First-principles data

The Sc_Mg defect in AgMg₂AlSe₄ (I4̄2m) (in the growth limit that most favours this defect) was studied in r2SCAN+rVV10 with HSE06 band edges (remark: further charges may be stable), where its defect formation energy of the +1 charge state for EF at the valence band edge equals -0.36 eV, its defect formation energy of the 0 charge state for EF at the valence band edge equals 1.83 eV and its defect formation energy of the -1 charge state for EF at the valence band edge equals 5.02 eV.
Within r2SCAN with HSE06 band edges, the Mg_Al defect in ordered In₀.₇₅Al₀.₂₅P (P4̄3m) (in the growth limit that most favours this defect) is found to have a defect formation energy of the 0 charge state for EF at the valence band edge of 1.23 eV and a defect formation energy of the -1 charge state for EF at the valence band edge of 1.31 eV.
Within r2SCAN with HSE06 band edges, vanadium incorporated on the Zr sublattice in Cu₄Zr₇S₁₆ (R3m) (9b position, fractional coordinates 0.16, 0.84, 0.39, optimal growth conditions for forming the defect) is found to have a defect formation energy of the +1 charge state for EF at the valence band edge of 0.84 eV, a defect formation energy of the 0 charge state for EF at the valence band edge of 1.19 eV and a defect formation energy of the -1 charge state for EF at the valence band edge of 1.89 eV.
Zn vacancy in MgCdZn2Te4 (I-42m) (in the growth that favours it most) was studied in r2SCAN+rVV10 with HSE06 band edges (remark: further charges may be stable), where its defect formation energy of the +3 charge state for EF at the valence band edge equals 2.09 eV, its defect formation energy of the +2 charge state for EF at the valence band edge equals 1.89 eV, its defect formation energy of the 0 charge state for EF at the valence band edge equals 1.98 eV, its defect formation energy of the -1 charge state for EF at the valence band edge equals 2.25 eV and its defect formation energy of the -2 charge state for EF at the valence band edge equals 3.11 eV.
Within r2SCAN with HSE06 band edges, the Li_Al defect in K₂LiAlH₆ (R3̄m) (3a site (0, 0, 0), in equilibrium with the host's decomposition products) (remark: further charges may be stable) is found to have a defect formation energy of the +1 charge state for EF at the valence band edge of 2.56 eV, a defect formation energy of the 0 charge state for EF at the valence band edge of 2.32 eV and a defect formation energy of the -2 charge state for EF at the valence band edge of 7.26 eV.
Within r2SCAN+rVV10 with HSE06 band edges, the Ca_Ag defect in CaLaAgTe₃ (P2₁/m) (in the growth limit that most favours this defect) is found to have a defect formation energy of the +1 charge state for EF at the valence band edge of 1.24 eV and a defect formation energy of the 0 charge state for EF at the valence band edge of 2.47 eV.
Within r2SCAN+rVV10 with HSE06 band edges, the Hᵢ defect in Ag₂CdGeTe₂Se₂ (C2) (in the growth limit that most favours this defect) is found to have a defect formation energy of the +1 charge state for EF at the valence band edge of 0.92 eV and a defect formation energy of the -1 charge state for EF at the valence band edge of 2.29 eV.
Within r2SCAN with HSE06 band edges, the V_S defect in CaLaGa₃S₇ (P2₁) (Wyckoff position 2a at (0.19, 0.0, 0.11), chemical potentials most favourable to the defect) (remark: further charges may be stable) is found to have a defect formation energy of the +2 charge state for EF at the valence band edge of -1.55 eV, a defect formation energy of the +1 charge state for EF at the valence band edge of -0.05 eV and a defect formation energy of the 0 charge state for EF at the valence band edge of 1.26 eV.
Within r2SCAN with HSE06 band edges, the V_Y defect in YAgSnS₃ (Pnma) (in the growth limit that most favours this defect) (remark: further charges may be stable) is found to have a defect formation energy of the +1 charge state for EF at the valence band edge of 1.83 eV, a defect formation energy of the -1 charge state for EF at the valence band edge of 2.40 eV and a defect formation energy of the -3 charge state for EF at the valence band edge of 3.23 eV.
O on P's site in Be2GeSiP4 (I-4) (in the growth that favours it most) was studied in r2SCAN with HSE06 band edges, where its defect formation energy of the +1 charge state for EF at the valence band edge equals 2.62 eV, its defect formation energy of the 0 charge state for EF at the valence band edge equals 3.20 eV, its defect formation energy of the -1 charge state for EF at the valence band edge equals 4.35 eV and its defect formation energy of the -2 charge state for EF at the valence band edge equals 6.92 eV.
Within r2SCAN with HSE06 band edges, Ga on Cu's site in CuGa3As2Se2 (P-4m2) (in the growth that favours it most) (remark: further charges may be stable) is found to have a defect formation energy of the +2 charge state for EF at the valence band edge of -0.23 eV, a defect formation energy of the +1 charge state for EF at the valence band edge of 0.72 eV and a defect formation energy of the 0 charge state for EF at the valence band edge of 1.68 eV.
The In_Cd defect in CdAlAsSe (R3m) (in the growth limit that most favours this defect) was studied in r2SCAN+rVV10 with HSE06 band edges, where its defect formation energy of the +1 charge state for EF at the valence band edge equals -0.93 eV, its defect formation energy of the 0 charge state for EF at the valence band edge equals 1.06 eV and its defect formation energy of the -1 charge state for EF at the valence band edge equals 3.26 eV.
The P_Si defect in orthorhombic silicon(IV) sulfide (in the growth limit that most favours this defect) was studied in r2SCAN+rVV10 with HSE06 band edges, where its defect formation energy of the +1 charge state for EF at the valence band edge equals -0.78 eV, its defect formation energy of the 0 charge state for EF at the valence band edge equals 1.26 eV and its defect formation energy of the -1 charge state for EF at the valence band edge equals 3.63 eV.
Within r2SCAN+rVV10 with HSE06 band edges, the Cl_O defect in Sn₃O₄ (tritin tetraoxide) (P2₁/c) (lattice site 4e (0.23, 0.68, 0.5), growth environment where the defect forms most readily) is found to have a defect formation energy of the +1 charge state for EF at the valence band edge of -0.01 eV, a defect formation energy of the 0 charge state for EF at the valence band edge of 2.08 eV and a defect formation energy of the -1 charge state for EF at the valence band edge of 4.46 eV.
Within r2SCAN with HSE06 band edges, the Teᵢ defect in monoclinic Bi₂Te₂O₅(TeO₃)₂ (in the growth limit that most favours this defect) is found to have a defect formation energy of the -2 charge state for EF at the valence band edge of 8.18 eV.
Within r2SCAN+rVV10 with HSE06 band edges, the N_Se defect in BiSe₂ (bismuth diselenide) (C2/m) (4i, frac. coords. 0.42 0 0.04, growth conditions minimizing the defect's E_form) is found to have a defect formation energy of the +3 charge state for EF at the valence band edge of 3.17 eV, a defect formation energy of the +2 charge state for EF at the valence band edge of 3.31 eV, a defect formation energy of the +1 charge state for EF at the valence band edge of 3.50 eV, a defect formation energy of the 0 charge state for EF at the valence band edge of 3.75 eV and a defect formation energy of the -1 charge state for EF at the valence band edge of 4.04 eV.
The Caᵢ defect in olivine-type dicalcium germanate (in the growth limit that most favours this defect) was studied in r2SCAN with HSE06 band edges (remark: further charges may be stable), where its defect formation energy of the +2 charge state for EF at the valence band edge equals -4.37 eV and its defect formation energy of the 0 charge state for EF at the valence band edge equals 3.89 eV.
Within r2SCAN with HSE06 band edges, interstitial O in NbSbO4 (Pna21) (in the growth that favours it most) (remark: further charges may be stable) is found to have a defect formation energy of the 0 charge state for EF at the valence band edge of 1.91 eV and a defect formation energy of the -2 charge state for EF at the valence band edge of 5.82 eV.
Within r2SCAN with HSE06 band edges, V on Mg's site in CaMgP2O7 (P-1) (in the growth that favours it most) (remark: further charges may be stable) is found to have a defect formation energy of the +2 charge state for EF at the valence band edge of -4.50 eV, a defect formation energy of the +1 charge state for EF at the valence band edge of -3.02 eV, a defect formation energy of the 0 charge state for EF at the valence band edge of 0.35 eV, a defect formation energy of the -1 charge state for EF at the valence band edge of 7.19 eV, a defect formation energy of the -2 charge state for EF at the valence band edge of 13.37 eV and a defect formation energy of the -3 charge state for EF at the valence band edge of 19.14 eV.
Within r2SCAN+rVV10 with HSE06 band edges, the F_Cl defect in orthorhombic CsAgCl₂ (Wyckoff position 4c at (0, 0.72, 0.25), growth conditions giving the defect its lowest formation energy) is found to have a defect formation energy of the +1 charge state for EF at the valence band edge of -0.54 eV, a defect formation energy of the 0 charge state for EF at the valence band edge of 0.15 eV, a defect formation energy of the -1 charge state for EF at the valence band edge of 3.35 eV and a defect formation energy of the -2 charge state for EF at the valence band edge of 6.17 eV.
The V_C defect in 8H-carborundum (Wyckoff position 2b at (1/3, 2/3, 0.22), growth conditions that minimize the defect formation energy) was studied in r2SCAN with HSE06 band edges, where its defect formation energy of the +2 charge state for EF at the valence band edge equals 0.74 eV, its defect formation energy of the +1 charge state for EF at the valence band edge equals 2.42 eV, its defect formation energy of the 0 charge state for EF at the valence band edge equals 4.33 eV, its defect formation energy of the -1 charge state for EF at the valence band edge equals 7.15 eV and its defect formation energy of the -2 charge state for EF at the valence band edge equals 9.98 eV.
Within r2SCAN with HSE06 band edges, the Al_Mg defect in diopside (calcium magnesium disilicate) (in the growth limit that most favours this defect) (remark: further charges may be stable) is found to have a defect formation energy of the +1 charge state for EF at the valence band edge of -4.09 eV and a defect formation energy of the -1 charge state for EF at the valence band edge of 7.83 eV.
S vacancy in MgCd2S3 (Imm2) (site 4d at 0 0.16 0.24, in the growth that favours it most) was studied in r2SCAN with HSE06 band edges, where its defect formation energy of the +2 charge state for EF at the valence band edge equals -1.30 eV, its defect formation energy of the +1 charge state for EF at the valence band edge equals 0.60 eV, its defect formation energy of the 0 charge state for EF at the valence band edge equals 1.61 eV, its defect formation energy of the -1 charge state for EF at the valence band edge equals 4.67 eV and its defect formation energy of the -2 charge state for EF at the valence band edge equals 7.96 eV.
The N_O defect in yavapaiite-type BaSn(PO₄)₂ (8j site at (0.02, 0.26, 0.31), most favorable growth conditions for the defect) was studied in r2SCAN with HSE06 band edges, where its defect formation energy of the +2 charge state for EF at the valence band edge equals 1.74 eV, its defect formation energy of the 0 charge state for EF at the valence band edge equals 2.67 eV and its defect formation energy of the -1 charge state for EF at the valence band edge equals 5.35 eV.
The N_O defect in K2NiF4-type Sr₂HfO₄ (Wyckoff position 4c at (0, 0.5, 0), growth conditions giving the defect its lowest formation energy) was studied in r2SCAN with HSE06 band edges (remark: further charges may be stable; The perfect crystal gains by a distortion that a defect or a carrier set off in another calculation, so it is probably unstable at 0 K, and these numbers are for the undistorted form), where its defect formation energy of the +3 charge state for EF at the valence band edge equals -2.65 eV, its defect formation energy of the +2 charge state for EF at the valence band edge equals -1.62 eV and its defect formation energy of the -1 charge state for EF at the valence band edge equals 3.57 eV.
The Si_As defect in KAsF₆ (potassium hexafluoroarsenate(V)) (R3̄m) (in the growth limit that most favours this defect) was studied in r2SCAN with HSE06 band edges (remark: further charges may be stable), where its defect formation energy of the 0 charge state for EF at the valence band edge equals 0.08 eV and its defect formation energy of the -1 charge state for EF at the valence band edge equals 4.04 eV.
S vacancy in beta-GaS (P63/mmc) (in the growth that favours it most) was studied in r2SCAN+rVV10 with HSE06 band edges (remark: further charges may be stable), where its defect formation energy of the 0 charge state for EF at the valence band edge equals 1.60 eV, its defect formation energy of the -1 charge state for EF at the valence band edge equals 3.29 eV and its defect formation energy of the -2 charge state for EF at the valence band edge equals 5.44 eV.
Within r2SCAN with HSE06 band edges, interstitial H in beta-K2CO3 (C2/c) (in the growth that favours it most) is found to have a defect formation energy of the +1 charge state for EF at the valence band edge of -1.33 eV and a defect formation energy of the -1 charge state for EF at the valence band edge of 5.53 eV.
Se vacancy in Cd2ZnSe3 (Imm2) (site 2b at 0 0.5 0.72, in the growth that favours it most) was studied in r2SCAN+rVV10 with HSE06 band edges, where its defect formation energy of the +2 charge state for EF at the valence band edge equals -0.21 eV, its defect formation energy of the +1 charge state for EF at the valence band edge equals 1.22 eV, its defect formation energy of the 0 charge state for EF at the valence band edge equals 1.86 eV, its defect formation energy of the -1 charge state for EF at the valence band edge equals 3.91 eV and its defect formation energy of the -2 charge state for EF at the valence band edge equals 5.76 eV.
The F_Te defect in Ba₄In₂Te₂Se₅ (P4/mbm) (in the growth limit that most favours this defect) was studied in r2SCAN+rVV10 with HSE06 band edges, where its defect formation energy of the +1 charge state for EF at the valence band edge equals 0.63 eV, its defect formation energy of the -1 charge state for EF at the valence band edge equals 3.14 eV, its defect formation energy of the -2 charge state for EF at the valence band edge equals 5.35 eV and its defect formation energy of the -3 charge state for EF at the valence band edge equals 7.64 eV.
Within r2SCAN with HSE06 band edges, Sn vacancy in PtSnSe (Pca21) (in the growth that favours it most) is found to have a defect formation energy of the +2 charge state for EF at the valence band edge of 1.05 eV, a defect formation energy of the +1 charge state for EF at the valence band edge of 1.54 eV and a defect formation energy of the 0 charge state for EF at the valence band edge of 2.18 eV.
Sm on Ca's site in Ba2CaPd3O6 (Fmmm) (in the growth that favours it most) was studied in r2SCAN with HSE06 band edges (remark: further charges may be stable), where its defect formation energy of the +1 charge state for EF at the valence band edge equals -0.67 eV and its defect formation energy of the 0 charge state for EF at the valence band edge equals 1.29 eV.